Computed values

compound & space group & system & functional & least direct gap by G0W0 from r2SCAN [eV] & excess of the least direct gap over the band gap by G0W0 from r2SCAN [eV] \\
\hline
RbOH & Cmc21 & - & G0W0@r²SCAN & 6.80 & 0.00 \\
BrCl$_{2}$Ge$_{2}$Li & P$\bar{3}$m1, #164 & start: r²SCAN & G0W0@r²SCAN & 1.42 & 0.00 \\